Calculations on C15 CaPt2 (Fd-3m) with isotropic Eliashberg theory in r²SCAN yield an isotropic Eliashberg T_c (r2SCAN) of 0.8 K.

With isotropic Eliashberg theory in r²SCAN, we obtain for La4Ge2I3 (P-3m1) an isotropic Eliashberg T_c (r2SCAN) of 0.0 K.